Computed values

Mo2RuAl3 in P63/mmc, on the lattice of Nb2RuAl3 by DFT-r2SCAN => mean nearest-neighbour (NN) spacing 2.571 Å, average distance from the Mo site to its 16 nearest neighbors 3.015 Å
Ta2GaC MAX phase in P63/mmc, at 4 GPa by DFT-PBEsol => average volume per atom 13.8 Å^3/atom
B19 WIr in Pmma, -0.75% biaxial strain in the (010) plane by DFT-r2SCAN => density of electronic states g(E) within roughly 0.2 eV on either side of the Fermi level 0.581 states/eV per atom, mean magnitude of the group velocity on the Fermi surface 6.095 10⁵ m/s, ΔE vs. the undeformed cell 4.029 meV atom⁻¹, average in-plane stress (σxx + σyy)/2 (tensile > 0) -6.016 GPa
Ti3TaAl2 in P-3m1 by DFT-r2SCAN => N(EF) 1.05 per eV per atom
stibiocolumbite (NbSbO4) by DFT-r2SCAN => electron DOS mass mde 8.8 mₑ, 300 K effective density of conduction-band states NC 6.6e+20 cm⁻³, CB1–CB2 separation 0.00 eV, mh* 2.9 mₑ, valence-band density-of-states effective mass 5.6 mₑ, effective density of states for holes at T = 300 K 3.4e+20 cm⁻³
Ge2AsS2 in C2/m by r2SCAN + SOC (remark: The undoped crystal's own electrons and holes change the coefficient by 10 μV/K or more up to 10²¹ per cm³ at 300 K, up to 10²¹ at 600 K and up to 10²¹ at 900 K, and the second set's often at heavier doping and lower temperature too. Those values hang on the overlap, and on giving electrons and holes the same relaxation time. r2SCAN can close a real gap. HSE06 gives these bands no gap) => intrinsic carrier concentration at 300 K 2e+21 cm⁻³, intrinsic carrier concentration at 600 K 2e+21 cm⁻³, intrinsic carrier concentration at 900 K 2e+21 cm⁻³
LaCeSi3 in Cmcm by DFT-r2SCAN => net magnetization 0.00 μ_B/atom
CuSnOS in P4/nmm by r2SCAN+rVV10 => DOS at the Fermi level (SOC included) 0.35 per eV per atom
BaNi2Si in Pmmn by DFT-r2SCAN => interband part of Im ε(ω) at a photon energy of 0.5 eV 15, interband part of Im ε(ω) at a photon energy of 0.75 eV 19, interband part of Im ε(ω) at a photon energy of 1 eV 24, interband part of Im ε(ω) at a photon energy of 1.25 eV 23, interband part of Im ε(ω) at a photon energy of 1.5 eV 20, interband part of Im ε(ω) at a photon energy of 2 eV 16
CsMgNpF6 in Imma by DFT-r2SCAN => net magnetization 0.00 μ_B/atom
Si2Te2I in P-1 by HSE06+D3 => average volume per atom 36.5 Å^3/atom
Cu2InTe3 in Cc by r2SCAN+rVV10 => DOS at the Fermi level (SOC included) 0.39 per eV per atom